First-principles data

scandium(III) chloride (R-3), for T = 600 K | r2SCAN+rVV10 | frequency below which heat is carried (50%): 47 cm-1 | frequency below which heat is carried (90%): 130 cm-1
patrónite (vanadium tetrasulphide), for T = 300 K | r2SCAN+rVV10 | frequency below which heat is carried (50%): 60 cm-1 | frequency below which heat is carried (90%): 138 cm-1
Sr6CdZr(BO3)6 (R-3), at 300 K | r²SCAN | frequency below which heat is carried (50%): 45 cm-1 | frequency below which heat is carried (90%): 158 cm-1
olivine-type NaEuGeO$_4$, for T = 600 K | r²SCAN | frequency below which heat is carried (50%): 50 cm-1 | frequency below which heat is carried (90%): 134 cm-1
RbNaPb2As2 (P3m1), at 300 K | r2SCAN+rVV10 | frequency below which heat is carried (50%): 31 cm-1 | frequency below which heat is carried (90%): 54 cm-1
PdTe2O5 (C2/c), at 300 K | r2SCAN+rVV10 | frequency below which heat is carried (50%): 47 cm-1 | frequency below which heat is carried (90%): 196 cm-1
Zn5Te4Se (P3m1), at 300 K | r2SCAN+rVV10 | frequency below which heat is carried (50%): 37 cm-1 | frequency below which heat is carried (90%): 73 cm-1
Ba$_3$Te$_4$O$_{11}$ (P-1), for T = 300 K | r²SCAN | frequency below which heat is carried (50%): 26 cm-1 | frequency below which heat is carried (90%): 135 cm-1
Ba4CoNbO8 (Cmmm), at 300 K | r2SCAN+U | frequency below which heat is carried (50%): 50 cm-1 | frequency below which heat is carried (90%): 181 cm-1
ordered Sr$_{0.75}$Ca$_{0.25}$Se (Cmmm), for T = 300 K | r2SCAN+rVV10 | frequency below which heat is carried (50%): 62 cm-1 | frequency below which heat is carried (90%): 116 cm-1
CoV$_3$O$_8$ (P1), for T = 300 K | r2SCAN+U | frequency below which heat is carried (50%): 67 cm-1 | frequency below which heat is carried (90%): 215 cm-1
Mn$_2$WSe$_4$ (P1), for T = 300 K | r²SCAN | frequency below which heat is carried (50%): 29 cm-1 | frequency below which heat is carried (90%): 57 cm-1
BaCu(TeO$_3$)$_2$ (C2/c), for T = 300 K | r²SCAN | frequency below which heat is carried (50%): 41 cm-1 | frequency below which heat is carried (90%): 207 cm-1
InAl$_2$CrS$_6$ (C2/c), for T = 300 K | r²SCAN | frequency below which heat is carried (50%): 46 cm-1 | frequency below which heat is carried (90%): 130 cm-1
gadolinium orthosilicate (C2/c), for T = 600 K | r²SCAN | frequency below which heat is carried (50%): 46 cm-1 | frequency below which heat is carried (90%): 202 cm-1
Sr$_2$LuNbO$_6$ double perovskite, for T = 600 K | r²SCAN | frequency below which heat is carried (50%): 60 cm-1 | frequency below which heat is carried (90%): 217 cm-1